Calculations on Li6ScGaN4 [I213] with r²SCAN with the gap of HSE06, with independent particles yield a k_film(193 nm) of 1.57 and a refractive index n of the film at 193 nm of 2.57. With r²SCAN, with independent particles, we obtain for SrAg4Ge2 [Cmmm] a k_film(193 nm) of 1.58 and a refractive index n of the film at 193 nm of 1.05. With r²SCAN with the gap of HSE06, with independent particles, we obtain for Lu5Re2O12 [C2/m] a k_film(193 nm) of 0.46 and a refractive index n of the film at 193 nm of 2.28. With r²SCAN, with independent particles, we obtain for La2Pd2Al [Immm] a k_film(193 nm) of 1.93, a refractive index n of the film at 193 nm of 1.10 and a thickness giving an optical density (OD) of 3 at a wavelength of 193 nm of 58 nm. With r²SCAN, with independent particles, we obtain for SrLaOs2Ir2Si4 [P-4m2] a k_film(193 nm) of 1.94, a refractive index n of the film at 193 nm of 1.99 and a thickness giving an optical density (OD) of 3 at a wavelength of 193 nm of 54 nm. Calculations on Ge4O3Se5 [P2] with r²SCAN with the gap of HSE06, with independent particles yield a k_film(193 nm) of 1.33 and a refractive index n of the film at 193 nm of 2.27. Calculations on Sc3Pd7Si4 [C2/m] with r²SCAN, with independent particles yield a k_film(193 nm) of 1.71, a refractive index n of the film at 193 nm of 1.70 and a thickness giving an optical density (OD) of 3 at a wavelength of 193 nm of 63 nm.